DFT results

Crystal; Space group; Case; Functional; Remark; Atomic volume [Å³/atom]
Rh-Cu compound Rh2Cu3; R-3m; +1% (0001) biaxial strain; DFT (PBEsol); -; 12.6
tin silicide SnSi9; Imm2; -; GFN1-xTB (tight binding); -; 22.7
Ir2As3N; P21; -; SevenNet-l3i5 (machine-learned potential); doubtful: it relaxed to a cell whose proportions differ from the given one's by over 8%; 16.8
K3TcO3; Cmcm; -; r2SCAN meta-GGA; -; 20.4